Task: estimate the r²SCAN with spin–orbit coupling result for holes in AgBiIn₄S₈ (R3m) (remark: The undoped crystal's own electrons and holes change the coefficient by 10 μV/K or more up to 10¹⁸ per cm³ at 300 K, up to 10¹⁹ at 600 K and up to 10²⁰ at 900 K, and the second set's often at heavier doping and lower temperature too. Those values, of which some even have their sign reversed, hang on the gap, and on giving electrons and holes the same relaxation time. r2SCAN usually makes a gap too narrow. HSE06 gives these bands a gap of 0.66 eV).
Answer: Seebeck coefficient at 600 K and a carrier concentration of 1e+18 cm⁻³ -155 μV K⁻¹, Seebeck coefficient at 600 K and a carrier concentration of 1e+19 cm⁻³ 206 μV K⁻¹, Seebeck coefficient at 600 K and a carrier concentration of 1e+20 cm⁻³ 309 μV K⁻¹ and Seebeck coefficient at 600 K and a carrier concentration of 1e+21 cm⁻³ 107 μV K⁻¹

Q: What does r²SCAN with spin–orbit coupling give for electrons in CaBiO3 (R3) (remark: The electrons are so heavy that they may hop rather than move in bands, which the calculation assumes)?
A: The Seebeck coefficient at 600 K and a carrier concentration of 1e+18 cm⁻³ is -817 μV K⁻¹, the Seebeck coefficient at 600 K and a carrier concentration of 1e+19 cm⁻³ is -619 μV K⁻¹, the Seebeck coefficient at 600 K and a carrier concentration of 1e+20 cm⁻³ is -420 μV K⁻¹ and the Seebeck coefficient at 600 K and a carrier concentration of 1e+21 cm⁻³ is -218 μV K⁻¹.